According to optPBE-vdW, Ba4Po3Te (Pm-3m) has a conventional cell volume of 369.7 Å³, a number of formula units Z of 1 and a volume per atom of 46.22 Å³.